Computed values

Formula; Functional; Remark; Work function of the metal surface exposed by separating the interface [eV]; Unrelaxed work of separation [J m-2]
Ti3V/a-HfO2 stack; DFT (r2SCAN); a learned potential made the glass; 3.641; 4.257
Ni3Zr/a-HfSiO4 stack; DFT (r2SCAN); a learned potential made the glass; 3.599; 1.722
Zr3V on amorphous HfSiO4; DFT (r2SCAN); a learned potential made the glass; 3.378; 2.486
largely disordered Y3Tl/a-HfSiO4 stack; DFT (r2SCAN); a learned potential made the glass; 2.913; 3.471
CoSr/a-Al2O3 stack; DFT (r2SCAN); a learned potential made the glass; 2.59; 2.19
crystalline OsV on amorphous Al2O3 with 7 O/nm² between them; DFT (r2SCAN); a learned potential made the glass; 4.937; 1.918
crystalline Ta3TiC4/a-HfO2 stack; DFT (r2SCAN); a learned potential made the glass; 3.452; 1.777
Ir3Ti/a-ZrO2 stack; DFT (r2SCAN); a learned potential made the glass; 4.35; 2.54